Simulation summary

According to a learned potential, harmonic, at constant volume, on a structure that the potential relaxed and DFT didn't, BaTlPbH [P3m1] (element: Ba) has a lattice specific heat C$_{v}$ at 298 K (harmonic phonons, ML potential) of 84.4 J/(mol K). At the PET-MAD, harmonic, at constant volume, on a structure that the potential relaxed and DFT didn't level, BaRu$_{4}$Sn$_{2}$ [I4/mcm] (element: Sn) shows a lattice specific heat C$_{v}$ at 298 K (harmonic phonons, ML potential) of 168.0 J/(mol K). At the PBEsol, harmonic, at constant volume level, ThRhP [I4$_{1}$md] shows a harmonic lattice specific heat at 298 K computed with the PBEsol functional of 69.9 J/(mol K). At the DFT (PBEsol) level, fluorite-type strontium dibromide (SrBr2) shows a minimum optical phonon frequency ω$_{min}$ at the Γ point (imaginary modes negative) of 107.6 cm⁻¹, an average linear thermal expansion coefficient at 300 K of 24.75 ppm/°C, an overall Grueneisen parameter (T = 300 K) of 1.888, an isobaric heat capacity at 300 K of 76.56 J/(mol K) and a S(298.15 K) of 140.34 J/(mol K). Measurements on SrBr2 (P4/n) find a heat capacity of 18.37 cal/(mol K) (298 K) and a standard entropy of 135.1 J/(mol K) (298 K). According to PBEsol, harmonic, CoAl$_{3}$O$_{6}$ [R3] has a ratio of upper to lower edge frequency of the lowest phonon band gap (PBEsol, 1 if no gap) of 1, a harmonic ZPVE at the GGA-PBEsol level of 89.0 meV/atom, a harmonic lattice entropy at 298 K from PBEsol phonons of 110 J/(mol K) and a harmonic lattice specific heat at 298 K computed with the PBEsol functional of 162 J/(mol K). At the PET-OMAD-S (machine-learned potential) level, KI [Fm-3m] shows an average linear thermal expansion coefficient at 300 K of 38.99 ppm/°C, an overall Grueneisen parameter (T = 300 K) of 1.454, an isobaric heat capacity at 300 K of 51.86 J/(mol K) and a S(298.15 K) of 109.86 J/(mol K). In the lab, KI (Fm-3m) shows a linear thermal expansion coefficient of 43 10⁻⁶/K (rock-salt), a Grüneisen parameter of 1.47 (NaCl structure, high-temperature limit), a heat capacity of 52.93 J/(mol K) (298 K) and a standard entropy of 106.32 J/(mol K) (298.15 K). According to PET-MAD, harmonic (on a structure that the potential relaxed and DFT didn't), LaIrSiH2 [P63/mmc] (element: H) has an upper edge divided by lower edge of the lowest-frequency gap in the phonon spectrum computed with a machine-learning force field (1 without a gap) of 1.38, a MLIP zero-point energy E$_{ZPE}$ of 97.3 meV/atom, a vibrational entropy at 298 K by a learned potential of 118.5 J/(mol K), a lattice specific heat C$_{v}$ at 298 K (harmonic phonons, ML potential) of 83.0 J/(mol K), a hydrogen phonon band centre from a machine-learned interatomic potential of 1083 cm⁻¹ and an rms displacement of H along one axis at 298 K from a machine-learned potential of 0.153 Å. At the a learned potential, harmonic, at constant volume, on a structure that the potential relaxed and DFT didn't level, LaMgAu3In3 [Pmm2] (element: La) shows a lattice specific heat C$_{v}$ at 298 K (harmonic phonons, ML potential) of 193.6 J/(mol K). At the PBEsol, harmonic level, Ba$_{2}$ZrTiO$_{6}$ [Fm$\bar{3}$m] (element: Ti) shows a harmonic ZPVE at the GGA-PBEsol level of 53.9 meV/atom, a harmonic lattice entropy at 298 K from PBEsol phonons of 237 J/(mol K), a harmonic lattice specific heat at 298 K computed with the PBEsol functional of 207 J/(mol K), an average Ti vibrational frequency (PBEsol) of 288 cm⁻¹ and a DFT-PBEsol per-axis ⟨u²⟩^(1/2) of Ti at T = 298 K of 0.064 Å. At the PBEsol, harmonic level, cesium hexabromobismuthate(III) (Cs$_{3}$BiBr$_{6}$) [P4$_{2}$/m] shows a ratio of upper to lower edge frequency of the lowest phonon band gap (PBEsol, 1 if no gap) of 1.46, a harmonic ZPVE at the GGA-PBEsol level of 12.6 meV/atom and a harmonic lattice entropy at 298 K from PBEsol phonons of 574 J/(mol K). According to PBEsol, quasi-harmonic to first order, at constant pressure, with the electrons' part, if any, YZn$_{4}$Al$_{4}$P$_{8}$ [P3m1] has a PBEsol specific heat at constant pressure at 300 K of 374 J/(mol K). According to PET-MAD corrected by r2SCAN, by thermodynamic integration, hexagonal Laves phase zirconium dialuminide (ZrAl2) has a m.p. of 2069 K, an enthalpy of fusion from a DFT-corrected potential of 108.0 kJ/mol and a volume change on melting (DFT-corrected potential) of 9.9 %. As measured, it has a melting point of 1922 K. According to a learned potential, quasi-harmonic to first order, at constant pressure, on a structure that the potential relaxed and DFT didn't, La3Te4 [I-43d] has a heat capacity at constant pressure at 300 K by a learned potential of 175.7 J/(mol K). According to DFT (PBEsol), In2SbP [P-4m2] has an average linear thermal expansion coefficient at 300 K of 5.187 ppm/°C, an overall Grueneisen parameter (T = 300 K) of 0.622, an isobaric heat capacity at 300 K of 94.40 J/(mol K) and a S(298.15 K) of 154.64 J/(mol K). At the r2SCAN, harmonic, at constant volume level, ScAl$_{2}$ [P6/mmm] shows a harmonic heat capacity C$_{V}$ at 298 K (r2SCAN) of 66.3 J/(mol K). According to PET-MAD, harmonic (on a structure that the potential relaxed and DFT didn't), NaNbO$_{2}$ [P$\bar{6}$m2] has an upper edge divided by lower edge of the lowest-frequency gap in the phonon spectrum computed with a machine-learning force field (1 without a gap) of 1.27, a MLIP zero-point energy E$_{ZPE}$ of 63.9 meV/atom, a vibrational entropy at 298 K by a learned potential of 70.0 J/(mol K) and a lattice specific heat C$_{v}$ at 298 K (harmonic phonons, ML potential) of 78.4 J/(mol K). According to PBEsol, quasi-harmonic to first order, at constant pressure, with the electrons' part, if any, PrNdSb$_{2}$ [R$\bar{3}$m] has a PBEsol specific heat at constant pressure at 300 K of 99.2 J/(mol K). At the DFT (PBEsol) level, NiGa [R$\bar{3}$m] shows an average linear thermal expansion coefficient at 300 K of 16.94 ppm/°C, an overall Grueneisen parameter (T = 300 K) of 2.681, an isobaric heat capacity at 300 K of 49.88 J/(mol K) and a S(298.15 K) of 70.12 J/(mol K). When NiGa (Pm-3m) is measured, the linear thermal expansion coefficient is 15.7 10⁻⁶/K (293 K, provisional recommended values). According to PBEsol, harmonic, TbAgS$_{2}$ [P$\bar{4}$2$_{1}$m] has a harmonic lattice entropy at 298 K from PBEsol phonons of 147.2 J/(mol K), a PBEsol frequency of the softest cell-doubling mode (negative values denote imaginary modes) of 37 cm⁻¹, an ω$_{max}$(Γ) (PBEsol, no NAC) of 329 cm⁻¹, a ⟨ω$_{ph}$⟩ from PBEsol of 161 cm⁻¹, a harmonic ZPVE at the GGA-PBEsol level of 29.9 meV/atom and a ratio of upper to lower edge frequency of the lowest phonon band gap (PBEsol, 1 if no gap) of 1.13. At the PET-MAD, by thermodynamic integration level, Mg$_{2}$CuAl$_{3}$ [P6$_{3}$/mmc] shows a melting temperature from a universal interatomic potential of 765 K, a uMLIP-predicted latent heat of melting of 66.6 kJ/mol and a relative volume change upon melting from a universal machine-learning interatomic potential of 5.5 %. At the DFT (PBEsol) level, 2H-germanium (Ge) (pressurized to 6 GPa) shows an average linear thermal expansion coefficient at 300 K of 2.913 ppm/°C, a basal-plane linear expansion coefficient α$_{⊥}$ at 300 K of 2.593 ppm/°C, an α$_{c}$ at 300 K of 3.551 ppm/°C, an overall Grueneisen parameter (T = 300 K) of 0.467, an isobaric heat capacity at 300 K of 22.82 J/(mol K) and a S(298.15 K) of 31.45 J/(mol K). Experimentally, Ge (Fd-3m) at ambient pressure has a Grüneisen parameter of 0.72 (298 K). Experimentally, Ge (cubic, Fd-3m) at ambient pressure has a standard entropy of 31.1 J/(mol K) (298 K). Experimentally, Ge (diamond cubic, Fd-3m) at ambient pressure has a linear thermal expansion coefficient of 5.7 10⁻⁶/K (298 K), a linear thermal expansion coefficient of 5.75 10⁻⁶/K (298 K) and a heat capacity of 22.2 J/(mol K) (293 K). Experimentally, Ge (diamond, Fd-3m) at ambient pressure has a linear thermal expansion coefficient of 5.75 10⁻⁶/K. At the PET-MAD, harmonic, at constant volume, on a structure that the potential relaxed and DFT didn't level, Hf$_{3}$ZnC$_{2}$ [P$\bar{3}$m1] shows a lattice specific heat C$_{v}$ at 298 K (harmonic phonons, ML potential) of 124.2 J/(mol K). According to r2SCAN, quasi-harmonic to first order, at constant pressure, with the electrons' part, if any, LuFe$_{2}$B$_{6}$ [Immm] has a C$_{P}$ (r²SCAN, T = 300 K) of 149.4 J/(mol K). According to PBEsol, harmonic, BaLa$_{2}$Mo$_{2}$O$_{3}$N$_{4}$ [I4/mmm] has a ratio of upper to lower edge frequency of the lowest phonon band gap (PBEsol, 1 if no gap) of 1, a harmonic ZPVE at the GGA-PBEsol level of 58.5 meV/atom, a harmonic lattice entropy at 298 K from PBEsol phonons of 275 J/(mol K) and a harmonic lattice specific heat at 298 K computed with the PBEsol functional of 240 J/(mol K). At the a learned potential, harmonic, at constant volume, on a structure that the potential relaxed and DFT didn't level, MoGeSi [P4/nmm] (element: Ge) shows a lattice specific heat C$_{v}$ at 298 K (harmonic phonons, ML potential) of 64.8 J/(mol K). According to DFT (PBEsol), wurtzite beryllia (BeO) [P6$_{3}$mc] has a minimum optical phonon frequency ω$_{min}$ at the Γ point (imaginary modes negative) of 323.7 cm⁻¹, an average linear thermal expansion coefficient at 300 K of 4.342 ppm/°C, a basal-plane linear expansion coefficient α$_{⊥}$ at 300 K of 4.518 ppm/°C, an α$_{c}$ at 300 K of 3.989 ppm/°C, an overall Grueneisen parameter (T = 300 K) of 0.910 and an isobaric heat capacity at 300 K of 25.88 J/(mol K). Experimentally, BeO (P63mc) has a linear thermal expansion coefficient of 7.5 10⁻⁶/K (100% pure), a linear thermal expansion coefficient of 8.5 10⁻⁶/K (in the basal plane, 301 to 1022 K), a linear thermal expansion coefficient of 6.7 10⁻⁶/K (along c, 301 to 747 K), a Grüneisen parameter of 1.27 (bromellite, 298 K) and a heat capacity of 25.02 J/(mol K) (hexagonal). At the a learned potential, harmonic, on a structure that the potential relaxed and DFT didn't level, NaScP$_{2}$Se$_{6}$ [P$\bar{3}$1c] shows an upper edge divided by lower edge of the lowest-frequency gap in the phonon spectrum computed with a machine-learning force field (1 without a gap) of 1.12, a MLIP zero-point energy E$_{ZPE}$ of 37.5 meV/atom and a vibrational entropy at 298 K by a learned potential of 327 J/(mol K). According to a learned potential, harmonic, at constant volume, on a structure that the potential relaxed and DFT didn't, epsilon-Au$_{3}$In (element: Au) has a lattice specific heat C$_{v}$ at 298 K (harmonic phonons, ML potential) of 98.0 J/(mol K). At the PET-OMAD-S (machine-learned potential) level, AuCu3-type YPt$_{3}$ shows a minimum optical phonon frequency ω$_{min}$ at the Γ point (imaginary modes negative) of 121.9 cm⁻¹, an average linear thermal expansion coefficient at 300 K of 10.58 ppm/°C, an overall Grueneisen parameter (T = 300 K) of 2.360, an isobaric heat capacity at 300 K of 98.52 J/(mol K) and a S(298.15 K) of 155.84 J/(mol K). At the a learned potential, harmonic, at constant volume, on a structure that the potential relaxed and DFT didn't level, ZrSe2S [Pnma] shows a lattice specific heat C$_{v}$ at 298 K (harmonic phonons, ML potential) of 92.0 J/(mol K). At the a learned potential, harmonic, at constant volume, on a structure that the potential relaxed and DFT didn't level, KLiCdS$_{2}$ [R3m] shows a lattice specific heat C$_{v}$ at 298 K (harmonic phonons, ML potential) of 114.0 J/(mol K). At the PET-OMAD-S (machine-learned potential) level, dicalcium germanide (Ca$_{2}$Ge) [Fm$\bar{3}$m] shows a minimum optical phonon frequency ω$_{min}$ at the Γ point (imaginary modes negative) of 156.1 cm⁻¹, an average linear thermal expansion coefficient at 300 K of 20.45 ppm/°C, an overall Grueneisen parameter (T = 300 K) of 1.692, an isobaric heat capacity at 300 K of 74.13 J/(mol K) and a S(298.15 K) of 110.85 J/(mol K).